Simulation summary

cubic ZnTe, Ta at an interstitial site by HSE06 => zero-phonon line for hole capture in charge state +1 1.40 eV, lattice relaxation energy for hole capture by the +1 charge state 0.26 eV, average phonon energy for hole capture in charge state +1 18 meV, lower-bound Huang-Rhys factor for capture of a hole by the defect with charge +1 14.6, crossing-point barrier for nonradiative multiphonon hole capture by the center in charge state +1 1.26 eV, peak photon energy emitted if hole capture by the +1 charge state is radiative 1.14 eV
Sr2CrN3 (space group P-1, No. 2), P replacing N, Wyckoff position 2i (0.13, 0.35, 0.74) by r2SCAN with HSE06 band edges => zero-phonon line for hole capture in charge state -1 1.49 eV, lattice relaxation energy for hole capture by the -1 charge state 0.33 eV, average phonon energy for hole capture in charge state -1 63 meV, lower-bound Huang-Rhys factor for capture of a hole by the defect with charge -1 5.2, crossing-point barrier for nonradiative multiphonon hole capture by the center in charge state -1 1.04 eV, peak photon energy emitted if hole capture by the -1 charge state is radiative 1.17 eV
Ba2HfSe2S2 (space group I4/mmm, No. 139), N replacing Se by r2SCAN+rVV10 with HSE06 band edges (remark: further charges may be stable) => ZPL of the conduction-band-to-defect transition (initial charge state 0) 0.84 eV, lattice relaxation energy for electron capture by the 0 charge state 0.42 eV, mean phonon energy ħω for electron capture at q = 0 22 meV, lower limit of the Huang-Rhys parameter for electron capture at q = 0 18.9, configuration-coordinate crossing-point barrier for electron capture by the 0 charge state 0.10 eV, photoluminescence peak energy for radiative recombination of a conduction-band electron with the defect in charge state 0 0.42 eV
Ge-I, Ru at a substitutional site by r2SCAN with HSE06 band edges (remark: further charges may be stable) => zero-phonon line for hole capture in charge state -1 0.53 eV, lattice relaxation energy for hole capture by the -1 charge state 0.17 eV, average phonon energy for hole capture in charge state -1 21 meV, lower-bound Huang-Rhys factor for capture of a hole by the defect with charge -1 8.1, crossing-point barrier for nonradiative multiphonon hole capture by the center in charge state -1 0.19 eV, peak photon energy emitted if hole capture by the -1 charge state is radiative 0.36 eV
Cu4Zr7S16 (space group R3m, No. 160), Cu antisite on the Zr site, Wyckoff site 9b, x = 0.17, y = 0.83, z = 0.89 by r2SCAN with HSE06 band edges (remark: further charges may be stable) => zero-phonon line for hole capture in charge state -2 0.84 eV, lattice relaxation energy for hole capture by the -2 charge state 0.27 eV, average phonon energy for hole capture in charge state -2 12 meV, lower-bound Huang-Rhys factor for capture of a hole by the defect with charge -2 21.7, crossing-point barrier for nonradiative multiphonon hole capture by the center in charge state -2 0.32 eV, peak photon energy emitted if hole capture by the -2 charge state is radiative 0.58 eV
BaLa2ZnS5 (space group I4/mcm, No. 140), Zr replacing La by r2SCAN with HSE06 band edges => zero-phonon line for hole capture in charge state 0 1.65 eV, lattice relaxation energy for hole capture by the 0 charge state 0.43 eV, average phonon energy for hole capture in charge state 0 29 meV, lower-bound Huang-Rhys factor for capture of a hole by the defect with charge 0 15.2, crossing-point barrier for nonradiative multiphonon hole capture by the center in charge state 0 0.85 eV, peak photon energy emitted if hole capture by the 0 charge state is radiative 1.22 eV
HgTe (space group P3_221, No. 154), Te antisite on the Hg site by r2SCAN+rVV10 with HSE06 band edges (remark: further charges may be stable) => zero-phonon line for hole capture in charge state -2 0.54 eV, lattice relaxation energy for hole capture by the -2 charge state 0.18 eV, average phonon energy for hole capture in charge state -2 8 meV, lower-bound Huang-Rhys factor for capture of a hole by the defect with charge -2 22.1, crossing-point barrier for nonradiative multiphonon hole capture by the center in charge state -2 0.18 eV, peak photon energy emitted if hole capture by the -2 charge state is radiative 0.36 eV
Cd7ZnTe8 (space group F-43m), interstitial Te by r2SCAN+rVV10 with HSE06 band edges => ZPL of the conduction-band-to-defect transition (initial charge state +1) 1.29 eV, lattice relaxation energy for electron capture by the +1 charge state 0.14 eV, mean phonon energy ħω for electron capture at q = +1 17 meV, lower limit of the Huang-Rhys parameter for electron capture at q = +1 8.3, configuration-coordinate crossing-point barrier for electron capture by the +1 charge state 2.32 eV, photoluminescence peak energy for radiative recombination of a conduction-band electron with the defect in charge state +1 1.15 eV
Ba5Si2N6 (space group P2_12_12_1, No. 19), C replacing N, on the 4a site, fractional coordinates 0.06, 0.82, 0.39 by r2SCAN with HSE06 band edges => zero-phonon line for hole capture in charge state -1 1.54 eV, lattice relaxation energy for hole capture by the -1 charge state 0.42 eV, average phonon energy for hole capture in charge state -1 55 meV, lower-bound Huang-Rhys factor for capture of a hole by the defect with charge -1 7.6, crossing-point barrier for nonradiative multiphonon hole capture by the center in charge state -1 0.75 eV, peak photon energy emitted if hole capture by the -1 charge state is radiative 1.12 eV
wurtzite InAs (space group P63mc), Ni on In's site by r2SCAN+rVV10 with HSE06 band edges => zero-phonon line for hole capture in charge state -1 0.26 eV, lattice relaxation energy for hole capture by the -1 charge state 0.10 eV, average phonon energy for hole capture in charge state -1 16 meV, lower-bound Huang-Rhys factor for capture of a hole by the defect with charge -1 6.4, crossing-point barrier for nonradiative multiphonon hole capture by the center in charge state -1 0.06 eV
Ga3AlP4 (space group P-43m, No. 215), P antisite on the Al site by r2SCAN with HSE06 band edges => zero-phonon line for hole capture in charge state +1 1.17 eV, lattice relaxation energy for hole capture by the +1 charge state 0.23 eV, average phonon energy for hole capture in charge state +1 36 meV, lower-bound Huang-Rhys factor for capture of a hole by the defect with charge +1 6.3, crossing-point barrier for nonradiative multiphonon hole capture by the center in charge state +1 0.98 eV, peak photon energy emitted if hole capture by the +1 charge state is radiative 0.94 eV
Ba2ZnN2 (space group I4/mmm, No. 139), C replacing N by r2SCAN with HSE06 band edges => zero-phonon line for hole capture in charge state -1 0.93 eV, lattice relaxation energy for hole capture by the -1 charge state 0.37 eV, average phonon energy for hole capture in charge state -1 44 meV, lower-bound Huang-Rhys factor for capture of a hole by the defect with charge -1 8.3, peak photon energy emitted if hole capture by the -1 charge state is radiative 0.56 eV
Zn3GaAlSe6 (space group R3, No. 146), Li replacing Zn by r2SCAN with HSE06 band edges (remark: further charges may be stable) => ZPL of the conduction-band-to-defect transition (initial charge state 0) 1.75 eV, lattice relaxation energy for electron capture by the 0 charge state 0.45 eV, mean phonon energy ħω for electron capture at q = 0 25 meV, lower limit of the Huang-Rhys parameter for electron capture at q = 0 17.7, configuration-coordinate crossing-point barrier for electron capture by the 0 charge state 0.94 eV, photoluminescence peak energy for radiative recombination of a conduction-band electron with the defect in charge state 0 1.30 eV
RbNdMo2O8 (space group Pbcn), Rb vacancy by r2SCAN with HSE06 band edges (remark: further charges may be stable) => ZPL of the conduction-band-to-defect transition (initial charge state 0) 3.85 eV, lattice relaxation energy for electron capture by the 0 charge state 1.43 eV, mean phonon energy ħω for electron capture at q = 0 56 meV, lower limit of the Huang-Rhys parameter for electron capture at q = 0 25.4, configuration-coordinate crossing-point barrier for electron capture by the 0 charge state 1.03 eV, photoluminescence peak energy for radiative recombination of a conduction-band electron with the defect in charge state 0 2.42 eV
CuBeGaSe3 (space group Cm, No. 8), Si replacing Ga by r2SCAN with HSE06 band edges (remark: further charges may be stable) => zero-phonon line for hole capture in charge state -1 1.25 eV, lattice relaxation energy for hole capture by the -1 charge state 0.68 eV, average phonon energy for hole capture in charge state -1 15 meV, lower-bound Huang-Rhys factor for capture of a hole by the defect with charge -1 46.4, crossing-point barrier for nonradiative multiphonon hole capture by the center in charge state -1 0.12 eV, peak photon energy emitted if hole capture by the -1 charge state is radiative 0.57 eV
Cu3SbSe3 (space group Pnma, No. 62), Sb self-interstitial by r2SCAN with HSE06 band edges (remark: further charges may be stable) => zero-phonon line for hole capture in charge state -1 0.68 eV, lattice relaxation energy for hole capture by the -1 charge state 0.18 eV, peak photon energy emitted if hole capture by the -1 charge state is radiative 0.50 eV, emission linewidth at 300 K for hole capture by the -1 charge state 0.23 eV